{"compound": "WZrSe3Te", "space_group": "P-3m1, #164", "method": "r2SCAN+rVV10", "cell volume V [Å³]": 292.7, "number of formula units Z": 2}
{"compound": "CsCeO2", "space_group": "P4/mmm", "method": "PET-OMat-S (machine-learned potential)", "cell volume V (4 atoms) [Å³]": 94.24, "volume per atom [Å³]": 23.56}